Calculated properties

- rhombohedral Y8BTe4S3 (space group No. 166): r2SCAN+rVV10 unscreened Drude plasma frequency ħω_p 2.45 eV, minimum Drude plasma frequency over polarization directions 1.58 eV, energy of the lowest-lying plasmon 16.64 eV, solar absorptance of an opaque sample 58 %, luminous transmittance T_lum for a 10 nm thin film 52 %, spectral width of the hyperbolic regime 0.00 eV
- hexagonal ordered Ti0.5Zr0.5B2 (space group No. 191): DFT (LDA) formation energy from the elements -1.10 eV atom⁻¹
- cubic Sc4CuAl12 (space group No. 229): DFT-r2SCAN wavelength at the reflectance minimum 440 nm, reflectivity at the dip wavelength 56 %
- orthorhombic La2RhIr (space group No. 38): DFT-r2SCAN L* value 82, redness (a*) -2, b* coordinate in CIELAB colour space 2, CIE 1976 a,b chroma 3
- monoclinic RbMgPdCl6 (space group No. 5): r2SCAN+rVV10 magnetic moment per atom 0.11 μB per atom
- cesium silver indium chloride double perovskite (space group No. 225): r2SCAN+rVV10 and r2SCAN Fröhlich coupling constant α for electrons 2.29, electron polaron binding energy 51 meV, polaron-renormalized electron effective mass 0.46 m_e, hole Fröhlich coupling constant 4.62, polaron binding energy E_p (holes) 106 meV
- Ca6Pt5Ag (space group Cmmm): DFT-r2SCAN orbital-resolved DOS at E_F for Ca 3d (eV⁻¹ per Ca atom) 0.10, orbital-resolved DOS at E_F for Pt 5d (eV⁻¹ per Pt atom) 0.082, orbital-resolved DOS at E_F for Ag 4d (eV⁻¹ per Ag atom) 0.013
- orthorhombic gold(III) oxide (space group No. 43), O-site vacancy, site at 0 0 0.06, multiplicity 8, Wyckoff letter a: r2SCAN with HSE06 band edges E_ZPL (hole capture, initial charge -1) 1.95 eV, Franck–Condon relaxation energy on hole trapping by the -1 charge state 0.08 eV, emission maximum assuming radiative hole capture by a center of charge -1 1.87 eV, emission linewidth at 300 K for hole capture by the -1 charge state 0.15 eV